Simulation summary

With r²SCAN, we obtain for cadmium(II) oxide (F-43m, #216) a one-dimensional rms displacement of Cd atoms at 298 K of 0.107 angstrom and a one-dimensional rms displacement of O atoms at 298 K of 0.104 angstrom.

With r²SCAN, we obtain for W2CrMn3 (R-3m, #166) a W 5d partial density of states at the Fermi level per eV per W atom of 0.82, a Cr 3d partial density of states at the Fermi level per eV per Cr atom of 0.64 and a Mn 3d partial density of states at the Fermi level per eV per Mn atom of 0.76.

With r²SCAN, we obtain for HfTiPd14 (P4/mmm, #123) an unsigned quadrupole coupling constant (QCC) of Ti of 8.29 MHz and a highest NQR transition frequency for Ti of 1.78 MHz.

Calculations on Sc4FeRh (C2/c) with r²SCAN yield a volume of 20 Å³ per atom.

Calculations on CsPuGeTe3 (P2_1/m, #11) with r²SCAN+rVV10 yield an E_f of -1.0 eV per atom.

With r²SCAN, we obtain for TaNb3Ga2 (Cmmm, #65) an imaginary part of the dielectric constant due to interband transitions at 3 eV of 19 and an imaginary part of the dielectric constant due to interband transitions at 5 eV of 11.

Calculations on AuAlS2 (C2/c) with r²SCAN+rVV10 yield a 5d orbital population per Au atom (occupied states) of 9.6, a centre of gravity of the occupied Au 5d states with respect to the top of the valence band of -2.53 eV, a 3p orbital population per Al atom (occupied states) of 1.6, a 3p orbital population per S atom (occupied states) of 4.7 and a centre of gravity of the occupied S 3p states with respect to the top of the valence band of -3.10 eV.

With r²SCAN, we obtain for La2YGa2 (P4/mbm) a rigidity modulus of 29.3 GPa, a Young modulus of 74.4 GPa, a Poisson ratio of 0.27, a D_calc of 5.85 g/cc, a bulk modulus (K) of 53.3 GPa and an A_U of 0.51.

With HSE06, we obtain for Ga substituting for In in a sheet of InSiTe3 (1 in 6) (remark: doubtful: it includes the strain energy of another functional's geometry) a substitution energy E_sub of 0.5 eV.

Calculations on TaRhPt3 (C2/c, #15) with r²SCAN yield a Ta 5d partial density of states at the Fermi level per eV per Ta atom of 0.70, a Rh 4d partial density of states at the Fermi level per eV per Rh atom of 1.37 and a Pt 5d partial density of states at the Fermi level per eV per Pt atom of 0.76.

With r²SCAN, we obtain for Mn8Ni6ZnGaSb8 (F-43m, #216) a volume of 18 Å³ per atom.

With r²SCAN, we obtain for Li2NbVSe4 (P-6m2) a modulus of rigidity (Hill average) of 49.77 GPa, a Young's modulus E in the Hill approximation of 120.9 GPa, an elastic modulus C11 of 157.5 GPa, an elastic modulus C12 of 42.29 GPa and an elastic modulus C13 of 32.74 GPa.